First-principles data

Compound, Space group, Method, Net magnetic moment [μB per formula unit]
Al8Mo3, #12, r²SCAN, 0.00
SnRu4Hf2Ge, #166, r²SCAN, 0.00